DFT results

## PaNpO<sub>4</sub> (No. 166)
r2SCAN shifted to the HSE06 gap results
theoretical maximum power conversion efficiency of a 0.5 μm thick solar cell from direct absorption: 30.2 %